crystal	symmetry	theory	result	experiment
Ag<sub>3</sub>In(PO<sub>4</sub>)<sub>2</sub>	C2/m	HSE06	calculated smallest direct gap 3.30 eV; calculated band gap in the presence of spin-orbit coupling 2.96 eV	-
NaBa<sub>4</sub>B<sub>3</sub>N<sub>6</sub>	Im-3m	HSE06	calculated smallest direct gap 3.73 eV; calculated band gap in the presence of spin-orbit coupling 3.14 eV	-
AgUI<sub>6</sub>	P-31m	r2SCAN+rVV10	calculated smallest direct gap 0.79 eV; calculated band gap in the presence of spin-orbit coupling 0.75 eV	-
ReBrCl<sub>3</sub>	C2/m	HSE06	calculated smallest direct gap 2.39 eV	-
Y3Sc2Al3O12	Ia-3d	PBE0	calculated smallest direct gap 6.89 eV	band gap 6.0 eV (garnet, 298 K)
NaCuZrSe<sub>2</sub>S	C2/m	r²SCAN	calculated smallest direct gap 0.47 eV	-
potassium lead tribromide	Cmcm	HSE06	calculated smallest direct gap 3.70 eV; calculated band gap in the presence of spin-orbit coupling 2.84 eV; calculated smallest direct gap including spin–orbit coupling (SOC) 2.92 eV	-
Ni<sub>3</sub>OF<sub>5</sub>	P2/m	HSE06	calculated smallest direct gap 2.82 eV	-